Computed values

When perovskite sodium trifluorozincate is calculated with r2SCAN+rVV10, averaged at 300 K, the avg. mh* is 1.92 mₑ.